Computed values

Within r2SCAN+rVV10 with HSE06 band edges, the cubic gallium arsenide (111)B/rhombohedral bismuth selenide (0001) heterojunction is found to have a valence band discontinuity ΔE$_v$ (positive if higher in GaAs) of 1.23 eV and a conduction band discontinuity ΔE$_c$ (positive if higher in GaAs) of 2.31 eV.

Within r2SCAN, orthorhombic Sc$_3$NiC$_4$ in No. 71 is found to have a bulk modulus B$_0$ of 185 GPa.

tetragonal BaCdW$_2$O$_8$ in No. 119 was studied in PBEsol, where its lowest zone-center optical phonon frequency (negative if imaginary) equals -118.8 1/cm, its mean electronic dielectric constant ε$_∞$ equals 3.558, its long-wavelength index of refraction (isotropic average) equals 1.886 and its n$_e$ − n$_o$ equals 0.093.

orthorhombic CsLiCeO$_3$ in No. 63 was studied in r2SCAN, where its energy above hull (E$_{hull}$) equals 0.0 meV atom⁻¹, its crystal binding energy relative to isolated atoms equals 5.18 eV/atom and its mass density equals 5.17 g/cm³.

Within r2SCAN+U, triclinic Na$_5$Li$_4$Ti$_5$O$_{14}$ in No. 1 is found to have a minimum titanium–oxygen bond distance d$_{min}$ of 1.88 Å, a minimum lithium–oxygen bond distance d$_{min}$ of 2.04 Å and a minimum sodium–oxygen bond distance d$_{min}$ of 2.23 Å.

La$_\text{Bi}$ in trigonal BiI$_3$ in No. 162 (assuming phase equilibrium with the bulk decomposition products) was studied in r2SCAN+rVV10 with HSE06 band edges (remark: further charges may be stable), where its defect formation energy at the valence band maximum (q = 0) equals 0.32 eV, its defect formation energy at the valence band maximum (q = -1) equals 3.14 eV and its defect formation energy at the valence band maximum (q = -2) equals 5.87 eV.

Within r2SCAN, hexagonal Ga(IO$_3$)$_3$ in No. 173 (temperature: 600 K) is found to have a phonon frequency at which cumulative κ$_{lat}$ reaches 50% of the total of 35 1/cm and a phonon frequency at which cumulative κ$_{lat}$ reaches 90% of the total of 116 1/cm.

trigonal BiPtAlO$_6$ in No. 163 (temperature: 300 K) was studied in r2SCAN, where its frequency at which the normalised accumulated lattice thermal conductivity for 100 nm crystallites reaches 50% equals 92 1/cm and its frequency at which the normalised accumulated lattice thermal conductivity for 100 nm crystallites reaches 90% equals 204 1/cm.

Within r2SCAN with HSE06 band edges, K$_\text{Cs}$ in rhombohedral CsMgH$_3$ in No. 166 (3a site at x = 0, y = 0, z = 0, in equilibrium with the competing phases the host would decompose into) (remark: further charges may be stable) is found to have a defect formation energy at the valence band maximum (q = 0) of 0.27 eV.

Within r2SCAN, orthorhombic SnGe$_5$Si$_2$ in No. 35 (ε$_{biax}$ = +4.5% in the (001) plane, all other strains zero) is found to have an average nearest-neighbor distance ⟨d$_{NN}$⟩ of 2.532 Å, a min. Ge–1NN distance of 2.506 Å and a longest Ge–neighbour distance in the first coordination sphere of 2.651 Å.

Within r2SCAN+rVV10, LiTlBr4 in I-4 is found to have a Tl 6s orbital occupancy per atom of 1.1, a mean energy of the filled thallium 6s states measured from the valence band edge of -5.65 eV, a Tl 6p orbital occupancy per atom of 1.4, a Br 4p orbital occupancy per atom of 5.4 and a mean energy of the filled bromine 4p states measured from the valence band edge of -1.18 eV.

Within r2SCAN, tetragonal Y$_3$Rh$_4$B$_4$C$_3$ in No. 139 is found to have a shear modulus G of 70.0 GPa, a Young's modulus of 187 GPa, a Poisson's ratio of 0.34, a mass density of 7.00 g/cm³, a bulk modulus (K) of 192 GPa and an elastic anisotropy index Aᵁ of 0.98.

The (100) surface of SnB4S7 in Pmn21 (ending in SnS over BS2 and, on the other side, ending in BS2 over S) was studied in r2SCAN, where its mean surface energy γ equals 0.34 J m⁻², its offset of the empty surface band minimum below the bulk CBM equals 0.99 eV and its mean surface stress (f$_{xx}$ + f$_{yy}$)/2 (tension positive) equals 0.1 N/m.

Within r2SCAN+rVV10, monoclinic Li$_2$SrI$_4$ in No. 12 is found to have an energy above hull (E$_{hull}$) of 26 meV atom⁻¹, a crystal binding energy relative to isolated atoms of 3.16 eV/atom, a mass density of 3.80 g/cm³ and an E$_{form}$ (SOC) of -1.571 eV/atom.

Within r2SCAN, trigonal Li$_2$GeF$_6$ in No. 150 is found to have a phonon free energy F$_{ph}$(50 K) of 62 meV atom⁻¹, a phonon free energy F$_{ph}$(100 K) of 60 meV atom⁻¹, a phonon free energy F$_{ph}$(200 K) of 51 meV atom⁻¹, a phonon free energy F$_{ph}$(298 K) of 34 meV atom⁻¹, a phonon free energy F$_{ph}$(600 K) of -54 meV atom⁻¹ and a phonon free energy F$_{ph}$(1000 K) of -228 meV atom⁻¹.

Within RPA+ on HSE06's orbitals, S migration by the vacancy mechanism in SiC (4H, on Si's site, paired with a vacancy of Si, charge -2) (remark: this method missed its lab check) is found to have a (0 0 1) in-plane migration barrier of 4.80 eV.

Within r2SCAN, TlCu6O8Br in Fm-3m is found to have a minimum copper–oxygen bond distance d$_{min}$ of 1.91 Å, a minimum thallium–oxygen bond distance d$_{min}$ of 2.31 Å and a minimum copper–bromine bond distance d$_{min}$ of 3.25 Å.

Within r2SCAN+rVV10, Cs4Ge2S7 in C2/c is found to have a principal EFG component V$_{zz}$ at the Ge site of -9.86 ×10²¹ V/m², an EFG asymmetry (Ge) of 0.88, a Ge quadrupolar coupling magnitude of 46.7 MHz and a highest NQR transition frequency for Ge of 7.28 MHz.

Within r2SCAN shifted to the HSE06 gap, monoclinic Sb$_2$P$_5$O$_{16}$ in No. 7 is found to have a calculated energy difference ΔE (absorption onset minus band gap) of 0.77 eV, an E$_{onset}$ (direct absorption, α = 10/μm) of 2.27 eV, a direct absorption coefficient at 589 nm of 0.00 per μm and an ideal solar conversion efficiency of a 0.5 micron thick PV cell without phonon-assisted absorption of 6.4 %.

monoclinic Tl$_3$LaPr$_2$Te$_6$ in No. 12 was studied in r2SCAN+rVV10, where its conduction-band effective mass equals 0.63 m_0.

Ni12GaB5 in Immm was studied in r2SCAN, where its CIELAB lightness equals 82, its a* value equals -1, its b* value equals 3 and its chroma in the CIE L*a*b* colour space equals 3.

monoclinic Sc$_4$FeBi in No. 15 was studied in r2SCAN, where its elastic constant C$_{46}$ equals -2.9 GPa.

I$_\text{S}$ in chalcopyrite CuInS$_2$ (1 of 16 replaced) was studied in HSE06 (remark: doubtful: it includes the strain energy of another functional's geometry), where its energy of substitution equals 2.0 eV.

Within r2SCAN+rVV10, monoclinic Cd$_2$SnBr$_6$ in No. 12 is found to have an energy above hull (E$_{hull}$) of 26 meV atom⁻¹, a crystal binding energy relative to isolated atoms of 2.62 eV/atom, a mass density of 4.97 g/cm³ and an E$_{form}$ (SOC) of -0.943 eV/atom.

monoclinic Ba$_2$TcF$_8$ in No. 12 was studied in r2SCAN shifted to the HSE06 gap, where its long-wavelength index of refraction equals 1.52, its high-frequency dielectric constant equals 2.31, its index of refraction n for 589 nm light equals 1.53, its long-wavelength birefringence equals 0.041, its Δn at 589 nm equals 0.043 and its reciprocal dispersive power equals 65.

Within HSE06, Cl$_\text{O}$ in rhombohedral TeO$_3$ in No. 167 (remark: further charges may be stable) is found to have a (0/+1) level relative to the valence band maximum of 2.89 eV and a (0/+1) level's depth below the conduction band minimum of 0.04 eV.

Rh on Sb's site in Ba4RhSbO8 in Cmmm (in the growth that favours it most) was studied in r2SCAN with HSE06 band edges (remark: further charges may be stable), where its defect formation energy at the valence band maximum (q = -2) equals 2.93 eV.

Within r2SCAN, V3WCN2 in #44 (+2.4% equibiaxial strain in (010)) is found to have a lattice parameter a of 4.199 Å, a lattice parameter b of 4.109 Å, a lattice constant c of 8.406 Å, a mass density of 8.625 g/cm³, an average nearest-neighbor distance ⟨d$_{NN}$⟩ of 2.049 Å and a min. N–1NN distance of 2.055 Å.

Fm-3m Pb(100) on I41/a ZrGeO4(001) was studied in r2SCAN+rVV10 (remark: this method failed a lab check: work of separation), where its separation work equals 0.362 J m⁻².

rhombohedral BaSr$_7$MnFe$_7$O$_{24}$ in No. 160 was studied in r2SCAN+U, where its average Bader volume of Ba equals 19.3 Å3, its average Bader volume of Sr equals 15.0 Å3, its average Bader volume of Mn equals 6.7 Å3, its average Bader volume of Fe equals 6.7 Å3 and its average Bader volume of O equals 11.8 Å3.

Rb2LiAuH4 in Fddd was studied in r2SCAN shifted to the HSE06 gap, where its long-wavelength index of refraction equals 1.91, its high-frequency dielectric constant equals 3.64, its index of refraction n for 589 nm light equals 2.02, its long-wavelength birefringence equals 0.143, its Δn at 589 nm equals 0.200 and its reciprocal dispersive power equals 11.

Within r2SCAN, SrAg3Ge2 in C2/m is found to have a calculated bandgap energy of 0.0 eV.